r2SCAN run on BaPdAs [No. 187] finished: plasma frequency along the a axis = 5.2 eV, plasma energy along the c axis = 1.2 eV